Formula & Space group & experiment & Functional & Result \\
\hline
Fe$_5$Ni$_4$ intermetallic & I4/mmm, #139 & - & DFT (PBEsol) & electron phonon coupling lambda (carriers by spin, minority) 1.23; transport electron phonon coupling (carriers by spin, minority) 1.08 \\
Ruddlesden-Popper Sr$_2$FeO$_4$ & - & - & DFT (PBEsol) & electron phonon coupling lambda (carriers by spin, minority) 0.38; transport electron phonon coupling (carriers by spin, minority) 0.40 \\
Ag$_3$Sn intermetallic & Imm2, #44 & Ag3Sn (Pmmn): superconducting temperature 1.36 K & PBEsol + SOC & electron phonon coupling lambda 0.33; three lowest branches share of lambda 43 %; superconducting temperature 0.00 K; superconducting temperature anisotropic 0.00 K; Sommerfeld coefficient with phonon enhancement 3.4 mJ/(K² mol of formula units); states of both spins at Fermi level 0.27 per eV per atom \\
LaPdCuAl$_5$ intermetallic & Imm2, #44 & - & DFT (r2SCAN) & electron phonon coupling lambda 0.36; three lowest branches share of lambda 28 %; superconducting temperature 0.13 K; superconducting temperature anisotropic 0.15 K; superconducting temperature by McMillan's formula 0.15 K; superconducting temperature by Allen and Dynes formula 0.15 K \\
C14 Laves phase CsNa$_2$ & - & - & DFT (r2SCAN) & electron phonon coupling lambda 0.23; three lowest branches share of lambda 17 %; superconducting temperature 0.00 K; superconducting temperature anisotropic 0.00 K; Sommerfeld coefficient with phonon enhancement 4.8 mJ/(K² mol of formula units); states of both spins at Fermi level 0.56 per eV per atom \\
Sc6InS4 & Cmcm & - & DFT (r2SCAN) & electron phonon coupling lambda 0.38; three lowest branches share of lambda 16 %; superconducting temperature 0.19 K; superconducting temperature anisotropic 0.24 K; superconducting temperature by McMillan's formula 0.22 K; superconducting temperature by Allen and Dynes formula 0.23 K \\
iron gallium boride (Fe$_6$Ga$_2$B) & P$\bar{6}$2m, #189 & - & DFT (PBEsol) & electron phonon coupling lambda (carriers by spin, minority) 1.13; transport electron phonon coupling (carriers by spin, minority) 1.07 \\
ErMgSn intermetallic & I4/mmm, #139 & - & DFT (r2SCAN) & electron phonon coupling lambda 0.21; three lowest branches share of lambda 18 %; superconducting temperature without 4f moments 0.00 K; superconducting temperature anisotropic without 4f moments 0.00 K; Sommerfeld coefficient with phonon enhancement 2.9 mJ/(K² mol of formula units); states of both spins at Fermi level 0.34 per eV per atom \\
lutetium nickel silicide (LuNiSi$_2$) & Cmcm, #63 & - & DFT (r2SCAN) & electron phonon coupling lambda 0.39; three lowest branches share of lambda 22 %; superconducting temperature 0.26 K; superconducting temperature anisotropic 0.31 K; superconducting temperature by McMillan's formula 0.31 K; superconducting temperature by Allen and Dynes formula 0.32 K \\
LaNi$_2$In intermetallic & Pmma, #51 & - & DFT (r2SCAN) & electron phonon coupling lambda 0.39; three lowest branches share of lambda 31 %; superconducting temperature 0.15 K; superconducting temperature anisotropic 0.21 K; superconducting temperature by McMillan's formula 0.18 K; superconducting temperature by Allen and Dynes formula 0.18 K \\
Y$_2$B$_3$C$_2$ & Cmmm, #65 & - & DFT (r2SCAN) & electron phonon coupling lambda 0.53; three lowest branches share of lambda 16 %; superconducting temperature 3.7 K; superconducting temperature anisotropic 4.3 K; superconducting temperature by McMillan's formula 4.3 K; superconducting temperature by Allen and Dynes formula 4.4 K \\
Sc$_5$Ru$_4$Pd intermetallic & P4/mmm, #123 & - & DFT (r2SCAN) & electron phonon coupling lambda 0.23; three lowest branches share of lambda 14 %; superconducting temperature 0.00 K; superconducting temperature anisotropic 0.00 K; Sommerfeld coefficient with phonon enhancement 15 mJ/(K² mol of formula units); states of both spins at Fermi level 0.54 per eV per atom \\